First-principles data

Y4NiPd3 in Pmm2 was studied in r²SCAN, where its states at the Fermi level equals 0.65 per eV per atom.